Calculated properties

Within PBEsol, Sr2HgGa2O6 (R-3m) is found to have a unit-cell volume (hexagonal axes) of 538.8 Å³, a number of formula units Z of 3 and a volume per atom of 16.33 Å³.

Mn3Co3AsP2 (P-6) was studied in PET-OMat-S (machine-learned potential), where its volume of the conventional unit cell equals 106.6 Å³ and its number of formula units Z equals 1.